Calculated properties

1. CdCaBaAs$_2$ [Cmc2$_1$]: HSE06 unit cell volume (20 atoms) 570.8 Å³, volume per atom 28.54 Å³
2. NpMg$_2$CaO$_6$ [R3]: r²SCAN unit cell volume (hexagonal axes, 30 atoms) 371.4 Å³
3. wurtzite CoO: r2SCAN+U unit cell volume (Z = 2) 47.76 Å³
4. BaTh2P3 [P-3m1]: r2SCAN+rVV10 unit cell volume 167.8 Å³, number of atoms in the cell 6, volume per atom 27.96 Å³
5. VYbO$_4$ [Cmcm]: r²SCAN unit cell volume (24 atoms) 345.6 Å³, volume per atom 14.40 Å³
6. Pd$_2$CuF$_6$ [Pbca]: r2SCAN+rVV10 unit cell volume (36 atoms) 421.2 Å³, volume per atom 11.70 Å³
7. ZrHfCSi [P4/mmm]: MACE-MPA-0 (machine-learned potential) unit cell volume (4 atoms) 64.91 Å³
8. TaHf$_2$C$_3$ [P$\bar{3}$m1]: GGA-PBEsol unit cell volume (6 atoms) 70.46 Å³, volume per atom 11.74 Å³
9. CdRhSi2 [P4/nmm]: GGA-PBEsol unit cell volume 125.9 Å³, number of atoms in the cell 8
10. Al$_4$CO$_4$ [Cmc2$_1$]: r²SCAN unit cell volume (36 atoms) 446.4 Å³, volume per atom 12.40 Å³
11. Os$_4$Na$_3$O$_{12}$ [Im$\bar{3}$]: r²SCAN unit cell volume (Z = 2) 431.7 Å³, volume per atom 11.36 Å³
12. Sn$_2$CdMgP$_2$As$_2$ [P1]: r²SCAN unit cell volume 212.6 Å³, number of atoms in the cell 8
13. Zr$_2$LaNaO$_6$ [P4/mmm]: PBE+U unit cell volume 141.5 Å³, number of atoms in the cell 10
14. Ti$_4$CN [I$\bar{4}$m2]: rSCAN unit cell volume 155.3 Å³, number of formula units Z 2
15. AlAgS$_2$ [R3m]: GGA-PBEsol unit cell volume (hexagonal axes) 215.7 Å³, number of atoms in the cell 12, volume per atom 17.98 Å³
16. Bi$_2$ZnMg$_3$Sb$_2$N$_8$ [P1]: GGA-PBEsol unit cell volume 238.6 Å³, number of formula units Z 1
17. CrV$_4$ [I4/m]: HSE06 unit cell volume (10 atoms) 126.4 Å³
18. InAuLaGe$_2$ [I$\bar{4}$m2]: MACE-MPA-0 (machine-learned potential) unit cell volume 227.1 Å³, number of formula units Z 2
19. Sc$_4$GaN$_5$ [I$\bar{4}$]: r²SCAN unit cell volume 276.3 Å³, number of formula units Z 2
20. Au$_2$Ta [I4/mmm]: TM unit cell volume (6 atoms) 102.3 Å³
21. chalcopyrite CuTlSe$_2$: r²SCAN unit cell volume (16 atoms) 411.0 Å³
22. Ge4HoIn2Ni4 [I-42m, no. 121]: GGA-PBE unit cell volume (Z = 2) 375.3 Å³
23. Sr2ZrTiO6 [Fm-3m]: r²SCAN unit cell volume 521.4 Å³, number of formula units Z 4
24. antifluorite Na$_2$S: vdW-DF-cx unit cell volume 283.0 Å³, number of atoms in the cell 12